{"compound": "AgPb2Ni2V3O12", "space_group": "I41/acd", "method": "r2SCAN+U", "unit cell volume [Å³]": 2045, "number of formula units Z": 8, "volume per atom [Å³]": 12.78}
{"compound": "YInTe2", "space_group": "Amm2, no. 38", "method": "MS-PBEl", "unit cell volume (Z = 2) [Å³]": 231.7}
{"compound": "Fe3Si", "space_group": "Fm-3m", "method": "PET-OMat-S (machine-learned potential)", "unit cell volume (Z = 4) [Å³]": 173.7}
{"compound": "LaAg5", "space_group": "F-43m, no. 216", "method": "PBEsol", "unit cell volume [Å³]": 472.6, "number of atoms in the cell": 24}
{"compound": "Sr3GeN", "space_group": "Pm-3m, no. 221", "method": "r2SCAN", "unit cell volume (5 atoms) [Å³]": 136.4, "volume per atom [Å³]": 27.29}
{"compound": "RbLiMgSe2", "space_group": "I-4m2", "method": "HSE06", "unit cell volume (Z = 2) [Å³]": 264.1}
{"compound": "2H-SiC", "space_group": "P63mc", "method": "PBEsol", "unit cell volume [Å³]": 41.36, "number of atoms in the cell": 4}
{"compound": "AgIBr2", "space_group": "C2/m, no. 12", "method": "r2SCAN", "unit cell volume [Å³]": 254.6, "number of formula units Z": 2, "volume per atom [Å³]": 31.82}
{"compound": "MgZr7", "space_group": "Immm, no. 71", "method": "r2SCAN", "unit cell volume (Z = 2) [Å³]": 372.7, "volume per atom [Å³]": 23.30}
{"compound": "BiRuO3", "space_group": "R3m, no. 160", "method": "MACE-MPA-0 (machine-learned potential)", "unit cell volume (hexagonal axes) [Å³]": 202.1, "number of formula units Z": 3, "volume per atom [Å³]": 13.47}
{"compound": "Ca2CoGe2", "space_group": "C2/m", "method": "r2SCAN", "unit cell volume (Z = 4) [Å³]": 418.4}
{"compound": "Sc2Ni2Sn", "space_group": "P4/mbm", "method": "PBE", "unit cell volume (Z = 2) [Å³]": 172.3}
{"compound": "CuScHf2N4", "space_group": "P-3m1, no. 164", "method": "r2SCAN", "unit cell volume [Å³]": 99.92, "number of formula units Z": 1}
{"compound": "cubic Nb3Sn", "method": "SCAN+rVV10", "unit cell volume (8 atoms) [Å³]": 147.0}
{"compound": "Zr2Nb3MoN6", "space_group": "Amm2", "method": "r2SCAN", "unit cell volume (24 atoms) [Å³]": 263.2, "volume per atom [Å³]": 10.97}
{"compound": "GeSi5C6", "space_group": "P3m1, no. 156", "method": "PET-MAD-S 1.6 (machine-learned potential)", "unit cell volume [Å³]": 127.4, "number of formula units Z": 1, "volume per atom [Å³]": 10.62}
{"compound": "ScZnAsO", "space_group": "R-3m, no. 166", "method": "HSE06", "unit cell volume (hexagonal axes, 24 atoms) [Å³]": 377.5, "volume per atom [Å³]": 15.73}
{"compound": "In", "space_group": "Fm-3m", "method": "r2SCAN", "unit cell volume (4 atoms) [Å³]": 105.0}
{"compound": "La6Al2As7", "space_group": "R-3", "method": "r2SCAN", "unit cell volume (hexagonal axes, Z = 3) [Å³]": 1249}
{"compound": "Mg2GeSnO6", "space_group": "Cc, no. 9", "method": "r2SCAN", "unit cell volume (40 atoms) [Å³]": 508.0}
{"compound": "ZrPd2Zn3", "space_group": "P4mm", "method": "r2SCAN", "unit cell volume (6 atoms) [Å³]": 92.81}
{"compound": "AgMnTiS4", "space_group": "Imma", "method": "PBEsol", "unit cell volume (Z = 4) [Å³]": 511.1}
{"compound": "In19As14Te7", "space_group": "P31m, no. 157", "method": "r2SCAN+rVV10", "unit cell volume (40 atoms) [Å³]": 1216, "volume per atom [Å³]": 30.41}
{"compound": "Cs2TlBiBr6", "space_group": "P21/c, no. 14", "method": "r2SCAN+rVV10", "unit cell volume [Å³]": 794.4, "number of formula units Z": 2}